Simulation summary

compound, space group, method, remark, result
Ga3N2As, I-4m2, DFT (PBEsol), -, unit-cell volume (Z = 2) 174.6 Å³
MnK2Po2, Ibam, r2SCAN+rVV10, -, unit-cell volume 758.4 Å³; number of atoms in the cell 20
AgLi2AsI6, R-3, MACE-MPA-0 (machine-learned potential), -, "unit-cell volume (hexagonal axes, Z = 3) 998.7 Å³"
BiLiSe3, R-3c, MACE-MPA-0 (machine-learned potential), doubtful: it relaxed to a cell whose proportions differ from the given one's by over 8%, unit-cell volume (hexagonal axes) 780.1 Å³; number of formula units Z 6